Computed values

Within GGA-PBE, rock salt barium selenide is found to have a bulk modulus of 36 GPa. Measurements on it find a bulk modulus of 36 GPa (rock-salt).
Within r2SCAN+rVV10, Cs2KAuO [Cmcm] is found to have a highest vibration at Γ, without the longitudinal shift of 364 cm⁻¹, a frequency of the strongest Raman line of 174 cm⁻¹, a scattering efficiency of the strongest Raman line above 50 cm⁻¹ of 1370.9 10⁻⁹ per cm and steradian, a scattering efficiency of all the Raman lines above 50 cm⁻¹, longitudinal ones aside of 2530.0 10⁻⁹ per cm and steradian and a share of the strongest Raman line in the spectrum's area of 54 %.